Simulation summary

With r2SCAN+rVV10, we obtain for C6H8Na2O11S2 (P-1) an elastic stiffness constant C45 of 5.1 GPa, an elastic stiffness constant C46 of 0.6 GPa and an elastic stiffness constant C56 of -0.8 GPa.
With r2SCAN+rVV10 with HSE06 band edges, we obtain for a Mo monovacancy (V_Mo) in tungsten molybdenum sulfide WMo₃S₈ (P-6m2, no. 187) (site 2h at 1/3 2/3 0.25, in the growth that favours it most) a defect formation energy of the 0 charge state for EF at the valence band edge of 4.42 eV, a defect formation energy of the -1 charge state for EF at the valence band edge of 4.88 eV and a defect formation energy of the -2 charge state for EF at the valence band edge of 5.42 eV.
Calculations on Cs3CuHg2F9 (C2/m) with DFT-r2SCAN yield a calculated smallest direct band-gap energy Eg,dir of 0.75 eV and a calculated Eg^SOC of 0.64 eV.
Calculations on ZrW2O8 (Pmn21) with DFT-r2SCAN yield an avg. Bader charge (Zr) of 2.79 e, an avg. Bader charge (W) of 3.03 e and an avg. Bader charge (O) of -1.11 e.